formula  space group  method  magnitude of the spin polarisation P at the Fermi energy [%]
CuAlOTe  P4/nmm  r2SCAN  37